Simulation summary

Compound & Symmetry & Functional & Unit cell volume (5 atoms) [Å³] \\
\hline
CsTi2CP & P4mm & PET-OMAD-S (machine-learned potential) & 118.9 \\